Simulation summary

| crystal | space group | case | theory | remark | result |
|---|---|---|---|---|---|
| CuPtYCa | Amm2 | - | DFT (r2SCAN) | - | main component V$_{zz}$ of the EFG tensor at Cu 4.13 ×10²¹ V/m²; EFG asymmetry (Cu) 0.47; Cu NQCC (absolute value) 22.0 MHz; highest nuclear quadrupole resonance frequency of copper 11.4 MHz |
| Sc5Sn2As | I4/mcm | - | DFT (r2SCAN) | - | Sc-projected spin moment magnitude from a calculation with spin-orbit coupling 0.30 Bohr magnetons; total spin magnetization with SOC 2.38 μB per formula unit |
| GaAg$_{2}$BO$_{4}$ | I-4 | Co$_{\mathrm{Ga}}$ | r²SCAN with HSE06 band edges | further charges may be stable | emission FWHM at room temperature for electron capture in charge state +1 0.45 eV |
| Ni2Cu3Au4 | C2/m | - | DFT (r2SCAN) | - | Ni 3d projected DOS at the Fermi level (states/eV per Ni atom) 0.96; Cu 3d projected DOS at the Fermi level (states/eV per Cu atom) 0.10; Au 5d projected DOS at the Fermi level (states/eV per Au atom) 0.10 |
| Mn$_{2}$La$_{3}$S$_{6}$Br | P2$_{1}$ | - | DFT (r2SCAN) | - | formation energy from the elements -2.0 eV/atom |
| Ni$_{4}$SrBa$_{3}$O$_{8}$ | Imm2 | - | DFT (r2SCAN) | - | lattice constant a 5.670 Å; cell length b 9.480 Å; lattice constant c 9.093 Å; density 5.859 g/cm³; average nearest-neighbor distance 2.074 Å; distance from oxygen to the closest atom in its first coordination shell 1.875 Å |
| MnLiPO$_{4}$ | I2$_{1}$2$_{1}$2$_{1}$ | - | r²SCAN+U | - | compression modulus 84 GPa |
| Sm4GaSbS9 | Aea2 | - | DFT (r2SCAN) | - | splitting of the top two valence bands 0.00 eV |
| C$_{14}$H$_{20}$N$_{2}$O$_{3}$ | C2 | - | r²SCAN+rVV10 | - | per-atom electron population of the occupied C(2p) states 2.8; VBM-referenced center of mass of the occupied C 2p partial DOS -4.69 eV; per-atom electron population of the occupied H(1s) states 0.7; VBM-referenced center of mass of the occupied H 1s partial DOS -5.36 eV; per-atom electron population of the occupied O(2p) states 4.6; VBM-referenced center of mass of the occupied O 2p partial DOS -3.68 eV |
| Al$_{2}$GaP$_{3}$ | Cc | Al$_{\mathrm{i}}$ | r²SCAN with HSE06 band edges | further charges may be stable | (+/0) thermodynamic transition level above the valence band edge 2.24 eV; donor ionization energy (+/0) 0.05 eV |
| Pd6ZnIn | P4/mmm | - | DFT (r2SCAN) | - | avg. Bader charge (Pd) -0.24 e; avg. Bader charge (Zn) 0.57 e; avg. Bader charge (In) 0.86 e |
| ScSbSe | P4/nmm | isolated Al impurity | DFT (r2SCAN) | it replaces Sb; with a chemical potential of 0.0 eV for the replaced atom | solution enthalpy referenced to the pure solute element 0.62 eV |
| Ag2VO(P2O7) | P21/c | - | r²SCAN+U and HSE06 | - | static relative permittivity 9 |
| K$_{2}$Ca$_{2}$SbBi | P4mm | - | DFT (PBEsol) | - | static relative permittivity 14 |
| In$_{2}$La$_{2}$Ge | Cmcm | - | DFT (r2SCAN) | - | free-carrier plasma frequency 2.74 eV; √⟨v_F²⟩ 4.36 ×10⁵ m/s; resistivity–mean free path product (ρλ) 30.4 ×10⁻¹⁶ Ω m²; minimum unscreened plasma frequency 1.66 eV; plasma frequency along the direction where it is highest 3.84 eV; resistivity–mean free path product along the best axis 15.8 ×10⁻¹⁶ Ω m² |
| Bi$_{2}$PbMg$_{2}$ | P-3m1 | - | r²SCAN+rVV10 | - | VBM-referenced center of mass of the occupied Bi 6p partial DOS -1.97 eV |